Within DFT-r2SCAN, Mn5PdS8 (F-43m, #216) is found to have a formation enthalpy of -0.84 eV atom⁻¹. Ga2SeTe2 (Imm2) was studied in DFT-r2SCAN, where its formation enthalpy equals -0.49 eV atom⁻¹. Within vdW-DF3-opt2, half-Heusler LiCdP is found to have a formation enthalpy of -0.48 eV atom⁻¹. Rb3NbO4 (I-42m, #121) was studied in DFT-PBEsol, where its formation enthalpy equals -2.19 eV atom⁻¹.